With r2SCAN+rVV10 with HSE06 band edges, we obtain for Fe(110) on Bi2O3(010) (bismite structure) a barrier height Φ_Bn of 1.13 eV. Calculations on Zr₃Cu₄Si₂ on an AlGaSb₂(110) substrate with r²SCAN yield a specific interfacial energy of 0.86 J/m2. With r²SCAN, we obtain for a Fe₂Co₃(110) slab (space group I4/mmm) a work function φ of 4.89 eV. With r²SCAN, we obtain for BaYSi₄N₇ (space group P6₃mc) a static dielectric constant ε_0 of 12.4. With r²SCAN, we obtain for AmZr2F12 (space group C2/m) an americium site moment of 4.57 μB. Calculations on a K₂SnCl₄·H₂O(001) slab (space group Pnma) (a half layer of Cl termination above H (out of HO), Sn, O (out of HO), H, a half layer of Cl, 2 K, 2 Cl, 2 Cl, 2 K, 2 Cl, H, HO, Sn, Sn, HO, H, 2 Cl and 2 K, from the bulk band edges) with r²SCAN yield a surface ionisation energy of 6.23 eV. Calculations on RbKPdS2 (space group Imm2) with HSE06 yield a calculated lowest direct bandgap of 2.85 eV and a bandgap calculated with spin–orbit coupling (SOC) of 2.25 eV. Calculations on KLiCu₂Br₄ (space group I222) with HSE06 yield a V/N of 29.5 Å³/atom. With r2SCAN+rVV10, we obtain for Tl₂PbPuSe₄ (space group P2/m) an unsigned on-site spin magnetic moment (Pu, w/ SOC) of 4.12 μB. Calculations on InNb₄Te₈ (space group Imm2) with r2SCAN+rVV10 yield a density-of-states mass of conduction electrons of 0.80 m₀, an electron effective density of states (Nc) at room temperature of 1.8e+19 per cm³, a separation between the lowest conduction band and the next one of the same spin of 0.35 eV, a spin splitting between the conduction band edges of 0.12 eV, a hole effective mass m_p* of 2.6 m₀ and a m*_DOS,h of 2.7 m₀. Calculations on CoNi₃Se₄ (space group P4̄3m) with mBEEF yield a calculated band gap of 0.00 eV. With r²SCAN, we obtain for AlCrS₃ (space group Pnma) (T = 600 K) a κ-weighted median phonon group velocity for transport along the least conductive direction of 2.4 km/s and a median relaxation time of heat-carrying phonons along the lowest-κ direction of 38 ps. Calculations on Sr₂ScNbO₆ (space group Fm3̄m) (with the lattice vectors of Ba₂ScNbO₆) with HSE06+BSE yield a binding energy of the first direct exciton of 0.541 eV and a real part of the complex refractive index at 589 nm with excitonic effects of 2.285. Calculations on Bi₂MgMnO₆ (space group P2₁/c) with r2SCAN+U yield a calculated lowest direct bandgap of 1.94 eV and a bandgap calculated with spin–orbit coupling (SOC) of 1.49 eV. Calculations on AgPd₅Se₈ (space group F4̄3m) with r²SCAN yield an optical absorption per unit volume of a small spherical particle in water between 400 and 700 nm of 19 μm²/μm³ and an optical absorption per unit volume of a small spherical particle in water between 700 and 1350 nm of 5.0 μm²/μm³. With r²SCAN, we obtain for AcFe₄Al₈ (space group I4/mmm) a total magnetic moment per atom of 0.00 μB per atom.